DFT results

Zr2SrBa3S4Te4 (Amm2) / HSE06 hybrid DFT / volume of the conventional unit cell: 870.7 Å³ / number of formula units Z: 2
W2Mo2Si7Ge (I4mm) / PET-MAD-S 1.6 (machine-learned potential) / volume of the conventional unit cell: 324.4 Å³ / number of formula units Z: 2